{"compound": "CoAs2 (cobalt arsenide)", "space_group": "P2_1/c", "system": "uniaxially strained by +1% along [010]", "method": "PBEsol", "remark": "without LO-TO splitting", "highest zone-center phonon frequency [cm-1]": 327}
{"compound": "Pb2CdS3 (lead cadmium sulfide)", "space_group": "Immm", "method": "PBEsol", "remark": "without LO-TO splitting", "highest zone-center phonon frequency [cm-1]": 238}
{"compound": "MnP-type RuP", "method": "r2SCAN", "remark": "without LO-TO splitting", "highest zone-center phonon frequency [cm-1]": 454}
{"compound": "SrBiO(BO3)", "space_group": "P2_1/c", "method": "r2SCAN", "remark": "without LO-TO splitting", "highest zone-center phonon frequency [cm-1]": 1287}